Calculated properties

* BiSbTe2O7 (space group C2): GGA-PBEsol volume of the unit cell (22 atoms) 347.8 Å³
* WMoN (space group P4/nmm): SevenNet-0 (machine-learned potential) volume of the unit cell (Z = 2) 74.60 Å³, volume per atom 12.43 Å³
* Sb2TeSe2 (space group C2/m): PET-OMat-S+D3(BJ) (machine-learned potential) volume of the unit cell 564.0 Å³, number of formula units Z 4
* Bi7Ni4AsO24 (space group Cmme): r²SCAN+U volume of the unit cell 1755 Å³, number of formula units Z 4
* Co5GaC2 (space group Immm): r2SCAN meta-GGA (remark: doubtful: it relaxed to a cell whose proportions differ from the given one's by over 8%) volume of the unit cell (16 atoms) 152.3 Å³
* Nb2CN (space group R-3m): r2SCAN meta-GGA volume of the unit cell (hexagonal axes) 133.0 Å³, number of atoms in the cell 12
* Cs2Cr4O13 (space group P21/c): r2SCAN meta-GGA volume of the unit cell (Z = 4) 1373 Å³
* Hf4AlGa (space group P4/nbm): GGA-PBE volume of the unit cell 242.8 Å³, number of formula units Z 2